Simulation summary

Compound  Space group  Case  Method  Result
YbCrF5  #15  -  r2SCAN+U  ΔE_hull 0.0 meV/atom; density of states at the Fermi level 0.82 per eV per atom; bare Sommerfeld coefficient 13.44 mJ/(mol K²); mass per unit volume 5.19 g/cm^3
Ti4NiAl7  #71  (001) facet, 12.0 Å thick film  PBEsol+DMFT  coefficient of the T-linear term in the electronic heat capacity 30.86 mJ/(mol K²)
ordered CoSn0.5Ge0.5  #14  -  r²SCAN  ΔE_hull 98 meV/atom; atomization energy per atom 4.10 eV/atom; density of states at the Fermi level 0.63 per eV per atom; bare Sommerfeld coefficient 2.96 mJ/(mol K²); mass per unit volume 8.81 g/cm^3; DFT+SOC formation energy 0.046 eV/atom
AgSnSi2Te6  C2/c  -  r2SCAN+rVV10  ΔE_hull 103 meV/atom; atomization energy per atom 3.16 eV/atom; density of states at the Fermi level 0.43 per eV per atom; bare Sommerfeld coefficient 10.1 mJ/(mol K²); mass per unit volume 5.56 g/cm^3; DFT+SOC formation energy -0.025 eV/atom
Zr5NbN6  C2/m  -  r²SCAN  ΔE_hull 44 meV/atom; atomization energy per atom 7.11 eV/atom; density of states at the Fermi level 0.33 per eV per atom; bare Sommerfeld coefficient 9.2 mJ/(mol K²); mass per unit volume 7.40 g/cm^3
Na14Cu7Ti5Sn2O28  #12  -  a learned potential, harmonic, at constant volume, without any electrons' part, on a structure that the potential relaxed and DFT didn't  harmonic heat capacity at 298 K by a learned potential 1114 J/(mol K)
Co3NiAl3  R3m  -  PBEsol+DMFT  coefficient of the T-linear term in the electronic heat capacity 47.600 mJ/(mol K²)
Hf3TiN  #12  -  PBEsol+DMFT at 600 K with a fixed double counting  magnetic-ion PDOS normalized to the total DOS at the poorer DMFT gap edge (0 when the gap is absent or determined by a wide band) 0.00 %; electronic heat capacity coefficient by DMFT 14.5 mJ/(mol K²)